[r2SCAN+rVV10] SnSb7 (Pm): number of electrons in occupied 5p states per Sb atom = 3.2, DOS-weighted average of E − EF over occupied Sb 5p states = -3.16 eV
[r2SCAN] Ni₇PdPt₃ (P1, no. 1): number of electrons in occupied 3d states per Ni atom = 8.8, DOS-weighted average of E − EF over occupied Ni 3d states = -2.15 eV, number of electrons in occupied 4d states per Pd atom = 9.3, DOS-weighted average of E − EF over occupied Pd 4d states = -3.53 eV, number of electrons in occupied 5d states per Pt atom = 9.0, DOS-weighted average of E − EF over occupied Pt 5d states = -3.91 eV
[r2SCAN+U] Cs₃PuBr₆ (P2₁/c, no. 14): number of electrons in occupied 5p states per Cs atom = 6.0, barycentre of the filled part of the Cs 5p band referenced to the valence band edge Ev = -7.56 eV, number of electrons in occupied 6d states per Pu atom = 1.9, number of electrons in occupied 5f states per Pu atom = 5.2, barycentre of the filled part of the Pu 5f band referenced to the valence band edge Ev = -0.55 eV, number of electrons in occupied 4p states per Br atom = 5.5
[r2SCAN] Pt5Ag2ZnB2 (P4/mbm): number of electrons in occupied 5d states per Pt atom = 9.0, DOS-weighted average of E − EF over occupied Pt 5d states = -3.74 eV, number of electrons in occupied 4d states per Ag atom = 9.8, DOS-weighted average of E − EF over occupied Ag 4d states = -4.46 eV, number of electrons in occupied 3d states per Zn atom = 10, DOS-weighted average of E − EF over occupied Zn 3d states = -7.43 eV
[r2SCAN] YHf₂Zn₉ (R-3m, no. 166): number of electrons in occupied 4d states per Y atom = 2.9, DOS-weighted average of E − EF over occupied Y 4d states = -2.20 eV, number of electrons in occupied 5d states per Hf atom = 3.6, DOS-weighted average of E − EF over occupied Hf 5d states = -1.77 eV, number of electrons in occupied 3d states per Zn atom = 9.9, DOS-weighted average of E − EF over occupied Zn 3d states = -7.56 eV
[r2SCAN+rVV10] ordered Hg₀.₅Zn₀.₅Se (Pnma, no. 62): number of electrons in occupied 5d states per Hg atom = 9.9, barycentre of the filled part of the Hg 5d band referenced to the valence band edge Ev = -6.73 eV, number of electrons in occupied 3d states per Zn atom = 10, barycentre of the filled part of the Zn 3d band referenced to the valence band edge Ev = -6.78 eV, number of electrons in occupied 4p states per Se atom = 5.0, barycentre of the filled part of the Se 4p band referenced to the valence band edge Ev = -2.58 eV
[r2SCAN] RaZnCm₂S₅ (I4/mcm, no. 140): number of electrons in occupied 3d states per Zn atom = 10, barycentre of the filled part of the Zn 3d band referenced to the valence band edge Ev = -6.64 eV, Cm 6d PDOS per atom integrated over occupied states = 1.9, Cm 5f PDOS per atom integrated over occupied states = 7.1, occupied Cm 5f band center relative to the VBM = -2.68 eV, number of electrons in occupied 3p states per S atom = 4.9
[r2SCAN] double perovskite Sr₂NdSbO₆: number of electrons in occupied 5d states per Nd atom = 1.3, barycentre of the filled part of the Nd 5d band referenced to the valence band edge Ev = -2.13 eV, number of electrons in occupied 5s states per Sb atom = 0.7, barycentre of the filled part of the Sb 5s band referenced to the valence band edge Ev = -6.94 eV, number of electrons in occupied 5p states per Sb atom = 1.1, barycentre of the filled part of the Sb 5p band referenced to the valence band edge Ev = -3.75 eV